DFT results

compound  symmetry  theory  remark  RPA energy gain of ferromagnetic over antiparallel alignment [meV per magnetic atom]
trigonal BaMn2F6  No. 162  the RPA on the spins' coupling (on r2SCAN+U's orbitals)  too small to rank the orders  0.0